Calculated properties

crystal; case; theory; remark; dopant-induced potential step at the SiO2/Si interface (positive when SiO2 bands rise relative to Si) [eV]
P in place of Si at the interface of SiO2 on Si(111), abrupt model; 1.95×10¹⁴ per cm²; DFT (r2SCAN); "includes band bending; an idealized interface; this method failed its lab check"; -0.68